DFT results

Formula	Space group	Theory	Remark	Result
CaY6O6N2	Fm-3m	r2SCAN	-	cell volume 874.2 Å³; number of atoms in the cell 60
rock-salt MgS	-	PET-MAD-S 1.6 (machine-learned potential)	-	cell volume V (8 atoms) 141.2 Å³
Ti3NiS6	R-3	GFN1-xTB (tight binding)	doubtful: it relaxed to a cell whose proportions differ from the given one's by over 8%	unit cell volume (hexagonal axes) 513.8 Å³; number of formula units Z 3
TiSnS2Se2	P2/m	PBE+D3(BJ)	-	cell volume V (6 atoms) 131.5 Å³
AlB4O6N	F-43m	r2SCAN	-	unit cell volume (48 atoms) 361.0 Å³
NaLiO2	P-6m2	WC	-	cell volume 44.15 Å³; number of formula units Z 1
CsTiTe2	C2/c	PBE0	-	unit cell volume (16 atoms) 690.7 Å³
Li2Mg2BiAs	P-4m2	PBEsol+D3	-	unit cell volume (6 atoms) 131.0 Å³; volume per atom 21.83 Å³
LaFe2GeN	Cmcm	r2SCAN	-	volume of the unit cell 310.6 Å³; number of atoms in the cell 20
Li4Sr4Bi3Sb	I4mm	PBEsol	-	volume of the unit cell 673.8 Å³; number of formula units Z 2
ZrSiC2	P3m1	PBEsol	-	unit cell volume 210.8 Å³; number of formula units Z 4
NaCuAl2Te4	C2	r²SCAN+rVV10	-	unit-cell volume (48 atoms) 1434 Å³; volume per atom 29.87 Å³
NaLaIn2I6	R3	r2SCAN	-	unit cell volume (hexagonal axes, Z = 3) 1362 Å³
RhGe	Pnma	PBEsol	-	unit cell volume (8 atoms) 118.5 Å³
B1 ZnS	-	r2SCAN	-	unit-cell volume 129.8 Å³; number of atoms in the cell 8
Zr2TiO6	P2_1/c	r2SCAN	-	conventional cell volume (Z = 8) 822.2 Å³